Computed values

compound & symmetry & method & result \\
\hline
C$_{30}$H$_{26}$CuN$_{4}$O$_{4}$ & P$\bar{1}$, no. 2 & r2SCAN+rVV10 & effective density of valence states at 300 K 5.8e+20 per cm³; distance to the next valence band of its spin 0.31 eV; distance to the valence top of the other spin 0.28 eV \\
BaVMo$_{2}$O$_{8}$ & P$\bar{3}$m1, no. 164 & r2SCAN+U & effective density of valence states at 300 K 1.7e+20 per cm³; distance to the next valence band of its spin 0.13 eV \\
Ac$_{2}$FeNpO$_{8}$ & P$\bar{1}$, no. 2 & r2SCAN+U & effective density of valence states at 300 K 3.6e+20 per cm³; distance to the next valence band of its spin 0.03 eV; distance to the valence top of the other spin 0.09 eV \\
CaWF$_{6}$ & R$\bar{3}$, no. 148 & r2SCAN+U & effective density of valence states at 300 K 1.5e+21 per cm³; distance to the next valence band of its spin 0.00 eV \\
Cs$_{4}$KPu$_{3}$O$_{12}$ & Immm, no. 71 & r2SCAN & effective density of valence states at 300 K 2.8e+20 per cm³; distance to the next valence band of its spin 0.01 eV; distance to the valence top of the other spin 0.83 eV \\